Simulation summary

HSE06 hybrid DFT gives RuLa3NaO6 (space group No. 167) (remark: with a line 85% as strong at 155 cm⁻¹) a HSE06-calculated position of the strongest infrared absorption line of 454 1/cm.